{"compound": "LaZnGa", "space_group": "Pnma", "method": "DFT (r2SCAN)", "conventional cell volume [Å³]": 270.7, "number of atoms in the cell": 12, "volume per atom [Å³]": 22.56}
{"compound": "NiCd3", "space_group": "Pm-3m", "method": "DFT (PBEsol)", "cell volume V (Z = 1) [Å³]": 68.31}
{"compound": "cubic Mg₄ZrSnO₈", "space_group": "F4̄3m, No. 216", "method": "rigid-ion Morse (force field)", "cell volume V (Z = 4) [Å³]": 668.5}
{"compound": "monoclinic SiSSe", "space_group": "P2₁/c, No. 14", "method": "r²SCAN+D3(BJ)", "conventional cell volume (Z = 4) [Å³]": 299.7, "volume per atom [Å³]": 24.97}
{"compound": "NaInSnTe4", "space_group": "I-4", "method": "MACE-MPA-0 (machine-learned potential)", "cell volume V [Å³]": 543.3, "number of atoms in the cell": 14}
{"compound": "tetragonal Tl₂HgGeSe₄", "space_group": "I4̄2m, No. 121", "method": "r²SCAN+rVV10", "unit cell volume [Å³]": 432.6, "number of formula units Z": 2}
{"compound": "cubic double perovskite Ba₂FeMoO₆", "method": "DFT (PBE)", "volume of the unit cell (Z = 4) [Å³]": 537.6}
{"compound": "orthorhombic Mg₂LaYZn₄In₂", "space_group": "C222, No. 21", "method": "hybrid DFT (HSE06)", "unit-cell volume [Å³]": 441.1, "number of formula units Z": 2}
{"compound": "orthorhombic RuW₃Ni₂Cu₂Al₈", "space_group": "Fmmm, No. 69", "method": "DFT (PBEsol)", "conventional cell volume [Å³]": 865.8, "number of atoms in the cell": 64}
{"compound": "MgPtGa", "space_group": "P63/mmc", "method": "MACE-MPA-0 (machine-learned potential)", "cell volume V (Z = 2) [Å³]": 99.57}
{"compound": "rhombohedral NaY₁₂Zr₂MoO₂₄", "space_group": "R3̄, No. 148", "method": "DFT (r2SCAN)", "unit cell volume (hexagonal axes, 120 atoms) [Å³]": 1739}
{"compound": "rhombohedral In₄GaAs₄Sb", "space_group": "R3m, No. 160", "method": "hybrid DFT (HSE06)", "unit cell volume (hexagonal axes) [Å³]": 860.2, "number of atoms in the cell": 30}